Calculated properties

Q: What does r2SCAN give for ThSi2-type barium digermanide?
A: The phonon contribution to the basal-plane electrical resistivity at 300 K is 97.70 μΩ·cm, the phonon-induced electrical resistivity in the c direction at 300 K is 173.3 μΩ·cm, the electron-phonon coupling constant λ is 0.869 and the conduction-electron mean free path at 300 K is 3.033 nm.

Q: What does PBEsol give for BaCu2Sn (R-3m) (on the lattice of BaAu2Sn)?
A: The phonon contribution to the basal-plane electrical resistivity at 300 K is 34.98 μΩ·cm, the phonon-induced electrical resistivity in the c direction at 300 K is 161.5 μΩ·cm, the electron-phonon coupling constant λ is 0.562 and the conduction-electron mean free path at 300 K is 5.456 nm.